| Crystal | Space group | System | experimental value | Functional | Remark | Result |
|---|---|---|---|---|---|---|
| Ca2LaZn6 | P6/mmm, hexagonal | - | - | r2SCAN meta-GGA | - | average Bader volume per Ca atom 14.8 Å³; average Bader volume per La atom 24.0 Å³; average Bader volume per Zn atom 24.3 Å³ |
| NiRhF6 | R-3 | (0001) surface, ending in half a plane of Ni over 3 F, from the bulk band edges | - | r2SCAN meta-GGA | - | VBM depth below vacuum 8.65 eV |
| Sn2SiS4 | P21/c | holes | - | r2SCAN with spin–orbit coupling | - | Seebeck coefficient at 600 K and a carrier concentration of 1e+18 cm⁻³ 702 μV/K; Seebeck coefficient at 600 K and a carrier concentration of 1e+19 cm⁻³ 504 μV/K; Seebeck coefficient at 600 K and a carrier concentration of 1e+20 cm⁻³ 308 μV/K; Seebeck coefficient at 600 K and a carrier concentration of 1e+21 cm⁻³ 122 μV/K |
| RaPbTeO6 | P312, trigonal | - | - | r2SCAN meta-GGA | - | Vzz(O) 10.4 ×10²¹ V/m²; quadrupole asymmetry parameter for oxygen 0.84; abs(CQ) for O 6.41 MHz; highest O NQR frequency 1.74 MHz |
| ThMn4Al8 | I4/mmm, tetragonal | - | - | r2SCAN meta-GGA | - | shear modulus of elasticity 74.4 GPa; Young's modulus 177 GPa; negative ratio of transverse to axial strain 0.19; ρ_calc 5.34 g/cc; inverse volume compressibility 94.2 GPa; universal anisotropy 0.24 |
| LuCoGaO4 | Cm, monoclinic | under an applied pressure of 12 GPa | - | DFT (PBEsol) | - | volume 11.1 Å³/atom |
| Ba2TiS4 | Pnma, orthorhombic | - | - | r2SCAN+rVV10 | - | magnetic moment per atom 0.00 Bohr magnetons per atom |
| In5PAs2Sb2 | R3m, rhombohedral | - | - | DFT (PBEsol) | - | volume 30.1 Å³/atom |
| TaFeIr6 | Pmma, orthorhombic | - | - | PET-OMat-S (machine-learned potential) | not the ground state | formation energy -0.35 eV per atom |
| RbNaZnF6 | P312, trigonal | - | - | HSE06 hybrid DFT | doubtful: a missing or small moment may come from starting with too little spin, or none | lowest zone-center optical phonon frequency (negative if imaginary) -468.8 1/cm |
| BiInS | C2/m, monoclinic | at T = 600 K | - | r2SCAN+rVV10 | - | median group speed of heat-carrying modes in the direction of poorest heat conduction 0.91 km/s; median relaxation time τ of the heat carriers in the most thermally resistive direction 23 ps |
| CsV3O6(SeO3)2 | P63 | (10-10) surface, ending in 2 O over O, from the bulk band edges | - | r2SCAN meta-GGA | - | E_vac − E_CBM 4.60 eV |
| SrSc2S3 | P-3m1, trigonal | - | - | r2SCAN meta-GGA | - | abs(CQ) for Sc 1.35 MHz; highest Sc NQR frequency 0.289 MHz |
| ScZrPdCu | F-43m | - | - | r2SCAN meta-GGA | - | DOS at EF 0.82 per eV per atom |
| CaHAsO4 | P2/c | - | - | HSE06 hybrid DFT | - | calculated band gap 5.57 eV |
| magnetite (iron(II,III) oxide) | - | - | bulk modulus = 183 GPa (magnetite (spinel), 298 K, isothermal, K' fixed at 4.0, X-ray diffraction) | BLYP | - | bulk modulus 159 GPa |
| RbF2 | I4/mmm, tetragonal | - | - | vdW-DF-cx | - | volume 18.6 Å³/atom |
| amorphous HfO2–Ta2O5 (86.4 mol% HfO2, 13.6 mol% Ta2O5) | - | - | - | r2SCAN+rVV10 | a learned potential made the glass | volumetric mass density 9.107 g/cc; Young's modulus 146.824 GPa; mean cationic coordination number ⟨CN⟩ 6.360; mean bond distance 2.085 Å; per-atom formation energy -3.543 eV per atom |
| KW3Cl9 | P-31m, trigonal | - | - | HSE06 hybrid DFT | - | calculated band gap 1.38 eV |
| BaSrCaMgSi2O8 | P3m1, trigonal | holes in the valence band | - | r2SCAN with spin–orbit coupling | - | maximum S²σ/τ at 300 K 22 ×10¹⁰ W/(m K² s); maximum S²σ/τ at 600 K 31 ×10¹⁰ W/(m K² s); maximum S²σ/τ at 900 K 35 ×10¹⁰ W/(m K² s) |
| CaYCu2 | Fm-3m, cubic | - | - | r2SCAN meta-GGA | - | imaginary part of the interband dielectric function at 3 eV 5.9; imaginary part of the interband dielectric function at 5 eV 7.1 |
| TaV2Ni6Cd3 | Cmmm, orthorhombic | - | - | r2SCAN+rVV10 | - | volume 13.4 Å³/atom |
| Ge2P2Te5 | P-3m1, trigonal | - | - | BEEF-vdW | without LO-TO splitting | ω_max(Γ) 252 1/cm |
| KIrP | P4/nmm, tetragonal | - | - | r2SCAN+rVV10 | - | bare plasma frequency ωpl 3.07 eV; √⟨v_F²⟩ 4.55 ×10⁵ m/s; electrical resistivity times electron MFP 24.8 ×10⁻¹⁶ Ω m²; smallest principal plasma frequency 0.89 eV; largest principal plasma frequency 3.71 eV; resistivity scaling figure of merit ρλ for the best axis 17.1 ×10⁻¹⁶ Ω m² |
| aluminum arsenate | I-4, tetragonal | - | - | r2SCAN meta-GGA | - | average Bader volume per Al atom 3.6 Å³; average Bader volume per As atom 7.6 Å³; average Bader volume per O atom 19.6 Å³ |
| monoclinic hafnium oxide | - | oxygen divacancy | - | r2SCAN meta-GGA | - | minimum energy found with respect to the nearest pair for charge +4 and defect–defect distance 3.95 Å -0.35 eV; minimum energy found with respect to the nearest pair for charge +4 and defect–defect distance 3.99 Å -0.52 eV; minimum energy found with respect to the nearest pair for charge +4 and defect–defect distance 4.76 Å -0.21 eV; minimum energy found with respect to the nearest pair for charge +4 and defect–defect distance 4.99 Å 0.06 eV |
| CaPd2AsP | I4/mmm | - | - | r2SCAN meta-GGA | - | ρ_calc 6.61 g/cc |
| La5Ir4Sn10 | P4/mbm | - | - | r2SCAN meta-GGA | - | nearest-neighbour Ir–Sn distance 2.65 Å; nearest-neighbour La–Sn distance 3.19 Å |
| NaCaLaF6 | P3 | -3% biaxial strain in the (0001) plane, other dimensions held | - | DFT (PBEsol) | - | lowest zone-center optical phonon frequency (negative if imaginary) 94.24 1/cm; mean high-frequency relative permittivity 2.555; orientationally averaged refractive index in the long-wavelength limit 1.599; birefringence (ne − no) 0.030 |
| TiVCo2 | P4/mmm, tetragonal | - | - | r2SCAN meta-GGA | - | average Bader volume per Ti atom 9.6 Å³; average Bader volume per V atom 10.6 Å³; average Bader volume per Co atom 15.3 Å³ |
| C12H8O4N2 | P-1, triclinic | - | - | r2SCAN+rVV10 shifted to the HSE06 gap | - | calculated absorption onset relative to the band gap 0.26 eV; direct optical absorption onset E_onset at 10 μm⁻¹ 3.67 eV; direct optical absorption coefficient α at λ = 589 nm 0.00 per μm; photovoltaic efficiency limit of a 0.5 μm film from direct optical transitions 0.8 % |
| Ru2Ga | I4/mmm, tetragonal | - | - | r2SCAN meta-GGA | - | volume 13.8 Å³/atom |